| Crystal | Symmetry | System | Method | Remark | Result | experiment |
|---|---|---|---|---|---|---|
| CrNiRh6 | P4/mmm | - | r²SCAN | - | principal EFG component V_zz at the Cr site -0.43 ×10²¹ V/m²; electric field gradient asymmetry η at the chromium nucleus 0.00; abs(C_Q) for Cr 1.55 MHz; Cr NQR frequency ν_NQR (highest line) 0.776 MHz; principal EFG component V_zz at the Ni site -0.19 ×10²¹ V/m²; electric field gradient asymmetry η at the nickel nucleus 0.00 | - |
| AlGaZnS4 | I-4, No. 82 | - | r²SCAN | - | √⟨u²⟩ per Cartesian component for Zn at 0 K 0.048 Å; √⟨u²⟩ per Cartesian component for Ga at 0 K 0.043 Å; √⟨u²⟩ per Cartesian component for Al at 0 K 0.051 Å; √⟨u²⟩ per Cartesian component for S at 0 K 0.051 Å | - |
| Pd3Pt4Al | I4/mmm | - | r²SCAN | - | formation energy -0.4 eV per atom | - |
| GaAg2SrSi | - | (100)-cut slab, thickness ≈ 9 Å, indices referred to the ordered cell, Au substituted for the outermost Ag | TM | - | workfunction 3.5 eV | - |
| Fe2Pt | Pnma | - | r2SCAN+rVV10 | - | electronic density of states near the Fermi level (within about 0.4 eV) 0.637 states/eV per atom; spin polarisation in the vicinity of the Fermi level -59.92 %; maximum local spin moment 3.130 Bohr magnetons | - |
| ZnRu2U | P4/mmm, No. 123 | - | r²SCAN | - | magnetization 0.057 T; P(E_F) 53 % | - |
| BaCaBiH | P4/nmm | - | r2SCAN+rVV10 | - | formation energy -0.9 eV per atom | - |
| AuK2At | P2_1/m, No. 11 | - | r2SCAN+rVV10 | - | computed band gap 1.4 eV | - |
| CoTeO4 | I4_1md, No. 109 | - | r2SCAN+U | - | energy by which the lowest altermagnetic ordering is favored over its best non-AM competitor -5.0 meV per magnetic atom | - |
| Zr6NS | R32 | - | r²SCAN | - | d_NN(Zr–N) 2.25 Å; d_NN(Zr–S) 2.47 Å | - |
| Ca2Ge7O16 | P-4b2 | (111) surface | r²SCAN | - | E_surf 1.3 J/m^2 | - |
| amorphous O0.6667Hf0.3333 | - | interstitial N, mean across sites | HSE | this method failed its lab check; a learned potential made the glass | U_eff (q = 0) -0.05 eV; U_eff (q = -1) 1.01 eV; U_eff (q = -2) -0.89 eV | - |
| SnAuZr6 | Pm-3, No. 200 | - | PET-OMat-S (machine-learned potential) | - | Hill-averaged shear modulus G_H 59.81 GPa; VRH-averaged elastic modulus E 151.4 GPa; single-crystal elastic constant C11 230.8 GPa; single-crystal elastic constant C12 46.11 GPa; single-crystal elastic constant C44 44.40 GPa; Poisson's ratio (Voigt–Reuss–Hill average) 0.266 | - |
| SrNi6In6 | Immm | - | r²SCAN | - | formation energy -0.2 eV per atom | - |
| Zr4NbRu5 | P4/mmm | - | r²SCAN | - | L* 77; CIE a* 0.00; b* value 0.00; metric chroma C*_ab 0.00 | - |
| ordered GaSe0.75S0.25 | Cm, No. 8 | Cm configuration, 50% heteroatomic pairs | HSE06+D3 | - | computed band gap 2.1 eV | - |
| amorphous SiScOxNy (Si:Sc = 71:29, O:N = 89:11) | - | - | HSE | a learned potential made the glass | computed bandgap energy with band tails included 4.822 eV | - |
| Zr2HfBa3O9 | P-3m1, No. 164 | - | SCAN0 | - | computed minimum vertical band gap 6.196 eV | - |
| MgRh on GaAs(001) | - | - | r²SCAN | - | interface energy 0.36 J/m^2 | - |
| ZrCuTlS3 | Cmcm, No. 63 | - | r2SCAN+SOC | The undoped crystal's own electrons and holes change the coefficient by 10 μV/K or more up to 10¹⁹ per cm³ at 900 K, and the second set's often at heavier doping and lower temperature too. Those values hang on the gap, and on giving electrons and holes the same relaxation time. r2SCAN usually makes a gap too narrow | thermoelectric power of the undoped crystal at 600 K 11 μV K⁻¹; thermoelectric power of the undoped crystal at 900 K -22 μV K⁻¹ | - |
| Au3AsS3 | R3c, No. 161 | valence-band holes | HSE06+SOC | - | Seebeck coefficient at 900 K and a carrier concentration of 1e+18 cm⁻³ 741 μV K⁻¹; Seebeck coefficient at 900 K and a carrier concentration of 1e+19 cm⁻³ 543 μV K⁻¹; Seebeck coefficient at 900 K and a carrier concentration of 1e+20 cm⁻³ 348 μV K⁻¹; Seebeck coefficient at 900 K and a carrier concentration of 1e+21 cm⁻³ 177 μV K⁻¹ | - |
| rock-salt magnesia | - | magnesium divacancy | r²SCAN | v_Mg–v_Mg(-4) may not be converged | binding energy E_b (> 0 is attractive) for V(Mg)^2- + V(Mg)^2- -> (V(Mg)–V(Mg))^4- -1.83 eV | - |
| Np2CuLi3S6 | C2/m, No. 12 | - | r²SCAN | - | Np spin moment magnitude (with SOC) 2.76 Bohr magnetons | - |
| Nb3Sc2MgN6 | C2/m, No. 12 | - | r²SCAN | - | principal EFG component V_zz at the Mg site 0.47 ×10²¹ V/m²; electric field gradient asymmetry η at the magnesium nucleus 0.61; abs(C_Q) for Mg 2.25 MHz; Mg NQR frequency ν_NQR (highest line) 0.636 MHz; principal EFG component V_zz at the Sc site -0.61 ×10²¹ V/m²; electric field gradient asymmetry η at the scandium nucleus 0.08 | - |
| SrFr2F4 | I4/mmm, No. 139 | - | r²SCAN | - | d_NN(Sr–F) 2.38 Å; d_NN(Fr–F) 2.96 Å | - |
| β-Ga2O3 | C2/m | Ti on Ga's site | HSE | - | charge-state transition level (+/0) referenced to the VBM 3.52 eV; donor ionization energy (+/0) 0.66 eV | - |
| Mo(110)/CuGaS2(101) | - | - | r2SCAN+rVV10 | - | shortest film–substrate distance 2.33 Å; interfacial dipole shift 0.04 eV | - |
| amorphous HfN0.52O1.22/ML WSe2 gate stack | - | - | dielectric-dependent PBE0 | a learned potential made the glass; this method failed its lab check | computed band gap of the dielectric 4.308 eV | - |
| PbBiO2Br (lead bismuth oxybromide) | I4mm, No. 107 | - | ensemble Monte Carlo (on r2SCAN's valleys corrected by HSE06) | - | electron mobility parallel to the electric field (Monte Carlo) 110 cm² V⁻¹ s⁻¹; mean electron energy ⟨E⟩ (F = 100 kV/cm) 0.057 eV; transient electron drift velocity averaged over the initial 50 nm at 100 kV/cm 0.79 10⁷ cm/s; electron v_d (100 kV/cm) 0.82 10⁷ cm/s | - |
| Mn13Si2 | P-1 | - | r²SCAN | - | N(E_F) 0.64 per eV per atom | - |
| MgCuF5 | C2/c, No. 15 | - | r²SCAN | - | incompressibility 90 GPa | - |
| Rh2O3(II)-type indium(III) oxide(010) slab | - | O termination above 2 O, from the bulk band edges | HSE | - | surface EA 5.8 eV | In2O3 (Ia-3): surface electron affinity 4.45 eV |